Ca2FePO6 (Cmc21) | PBE+U | unit-cell volume (40 atoms) 528.8 Å³ | volume per atom 13.22 Å³
MgCuP (P63mc) | r2SCAN meta-GGA | cell volume V 89.10 Å³ | number of atoms in the cell 6 | volume per atom 14.85 Å³
RbNaO (P4/nmm) | r2SCAN meta-GGA | volume of the unit cell (6 atoms) 106.6 Å³
InBeNaF4 (P2_1/m) | r2SCAN+rVV10 | cell volume 199.5 Å³ | number of atoms in the cell 14
Cu5Ag4Co3 (P3m1) | r2SCAN meta-GGA | unit cell volume 161.0 Å³ | number of atoms in the cell 12
Al4Cu3Co (P4/mmm) | r2SCAN+rVV10 | volume of the unit cell 99.56 Å³ | number of formula units Z 1 | volume per atom 12.44 Å³
ZnHg2Cd2Se5 (Cm) | DFT (PBEsol) | cell volume V (20 atoms) 545.0 Å³ | volume per atom 27.25 Å³
MoFeGa (I4mm) | DFT (PBEsol) (remark: doubtful) | unit-cell volume 77.07 Å³ | number of formula units Z 2
Hg3BeTeS3 (Amm2) | r2SCAN meta-GGA | cell volume V (Z = 2) 400.2 Å³
GaCoEr3S7 (P6_3) | r2SCAN meta-GGA | volume of the unit cell 479.3 Å³ | number of atoms in the cell 24
SnSe2 (R-3m) | HSE06+D3 | unit cell volume (hexagonal axes, Z = 3) 244.7 Å³
Zr2NbN3 (Fmmm) | DFT (PBE) | unit cell volume 280.3 Å³ | number of atoms in the cell 24
Sr2SiO4 (Cmc2_1) | r2SCAN0 | unit cell volume 343.6 Å³ | number of atoms in the cell 28
chalcopyrite InCuTe2 | HSE06 hybrid DFT | cell volume (16 atoms) 489.3 Å³
IrPdF6 (P-31c) | r2SCAN meta-GGA | unit cell volume 206.9 Å³ | number of formula units Z 2
open-framework Si (Si24) (Cmcm) | SCC-DFTB (tight binding) | conventional cell volume (24 atoms) 527.7 Å³
AuAg4Se2 (Cc) | r2SCAN meta-GGA | volume of the conventional unit cell (28 atoms) 567.6 Å³
HfCdO3 (R-3) | r2SCAN meta-GGA | conventional cell volume (hexagonal axes, 30 atoms) 393.7 Å³ | volume per atom 13.12 Å³
Al4CdSb4S (I-4) | r2SCAN+rVV10 | volume of the conventional unit cell 556.2 Å³ | number of formula units Z 2
Ge (R-3m) | r2SCAN meta-GGA | unit cell volume (hexagonal axes, 60 atoms) 1364 Å³
FeAl (Pm-3m) | HSEsol | volume of the conventional unit cell (Z = 1) 26.12 Å³
InNaK2As2 (Ibam) | r2SCAN+rVV10 | unit cell volume (24 atoms) 688.8 Å³
TiSiN (I4_1md) | DFT (PBE) | unit cell volume 137.1 Å³ | number of formula units Z 4 | volume per atom 11.42 Å³
KCs3H4 (Cmmm) | r2SCAN+rVV10 | unit cell volume 462.7 Å³ | number of formula units Z 2